Computed values

SrSn<sub>3</sub> [Pm-3m, No. 221] by PBEsol -> cell volume 109.3 Å³, number of formula units Z 1
TaGeSi [I4mm, No. 107] by AM05 -> cell volume V 90.55 Å³, number of atoms in the cell 6
CoNiSi4 [P4/mmm] by LDA -> volume of the unit cell 74.66 Å³, number of atoms in the cell 6
In2SeS [P3m1] by PBE+D3(BJ) -> conventional cell volume (8 atoms) 222.1 Å³
Mg<sub>2</sub>Cu<sub>5</sub> [I4/mmm, No. 139] by PET-MAD-S 1.6 (machine-learned potential) -> unit cell volume (14 atoms) 189.5 Å³, volume per atom 13.53 Å³
Mg36MnIr17 [P4/mmm] by r2SCAN -> cell volume V (54 atoms) 902.3 Å³
V<sub>2</sub>MoTiN<sub>4</sub> [P-6m2, No. 187] by vdW-DF3-opt1 -> cell volume 73.33 Å³, number of formula units Z 1
nantokite (CuCl) by RPBE -> cell volume 171.5 Å³, number of atoms in the cell 8, volume per atom 21.44 Å³
Cr<sub>2</sub>ZnC [R-3m, No. 166] by PBEsol -> unit cell volume (hexagonal axes, Z = 3) 129.0 Å³
Li<sub>3</sub>Al<sub>3</sub>SiTe<sub>4</sub>Se<sub>4</sub> [P2, No. 3] by r²SCAN+rVV10 -> cell volume V 402.4 Å³, number of formula units Z 1, volume per atom 26.83 Å³
Hf<sub>4</sub>Bi<sub>2</sub>SbAs [P-3m1, No. 164] by r2SCAN -> unit cell volume 189.8 Å³, number of formula units Z 1
SiC<sub>3</sub> [Imm2, No. 44] by Tersoff (force field) (remark: doubtful: it relaxed to a cell whose proportions differ from the given one's by over 8%) -> unit cell volume (16 atoms) 133.7 Å³, volume per atom 8.359 Å³